Calculated properties

Q: What does PET-OMAD-S (machine-learned potential) give for a neutral P vacancy in Al4AsSb2P [Pm] (32-atom cell, from the pure elements)?
A: The formation energy is 3.42 eV.

Task: estimate the revTPSS result for a neutral copper vacancy defect (Vac_Cu) (5-fold site) in tetragonal SrCu2Sb2 [P4/nmm] (relative to the pure elements, supercell of 30 atoms) (remark: doubtful: it includes the strain energy of another functional's geometry).
Answer: formation energy 0.08 eV